Calculated properties

α-quartz SiO$_{2}$ | r²SCAN+rVV10 (remark: doubtful: it includes the strain energy of another functional's geometry) | ΔE (vs. C2221 phase): -21.35 meV/atom
Na$_{2}$Co$_{3}$O$_{6}$ (C2/m, monoclinic) | HSE | computed band gap E$_{g}$: 2.79 eV